Computed values

KTi2H2F11 [P-1] | r2SCAN | F 2p electron count per atom (filled states): 5.5 | centre of gravity of the occupied F 2p states with respect to the top of the valence band: -1.36 eV